Calculated properties

formula, symmetry, theory, result
BaPt2In, R-3m, MS1, "unit cell volume (hexagonal axes, 12 atoms) 311.5 Å³; volume per atom 25.96 Å³"
Y2Sc2Sn2N, I4/mmm, BEEF-vdW, unit cell volume 314.7 Å³; number of formula units Z 2
Ca4La4IrRu, I4/mmm, optB88-vdW, unit cell volume 716.3 Å³; number of formula units Z 2
MgMnGe, P4/nmm, r²SCAN, unit cell volume (6 atoms) 105.2 Å³; volume per atom 17.54 Å³
Ir2CuZn4, Cmmm, GGA-PBEsol, unit cell volume (14 atoms) 200.6 Å³; volume per atom 14.33 Å³
K4PdAs2, R-3m, GGA-PBEsol, unit cell volume (hexagonal axes) 727.7 Å³; number of atoms in the cell 21; volume per atom 34.65 Å³
Zr2SiSe6, P21/c, r2SCAN+rVV10, unit cell volume (72 atoms) 1870 Å³; volume per atom 25.97 Å³
Pb2BiTaO6, Pmna, vdW-DF-C09, unit cell volume (Z = 2) 304.9 Å³
CsCl-type titanium aluminide, -, GGA-PBE, unit cell volume 32.34 Å³; number of atoms in the cell 2
LaNiC2 (lanthanum nickel carbide), Amm2, revPBE+D3, unit cell volume (Z = 2) 108.4 Å³
In2GaAlO6, P-6m2, GGA-PBE, unit cell volume 116.3 Å³; number of formula units Z 1
Ti3Fe2Ag, P4/mmm, r²SCAN, unit cell volume (6 atoms) 88.20 Å³; volume per atom 14.70 Å³